First-principles data

crystal	symmetry	functional	remark	cell volume V [Å³]	number of atoms in the cell	volume per atom [Å³]
Mg2TiCd	P4/mmm	rSCAN	not the ground state	80.15	4	20.04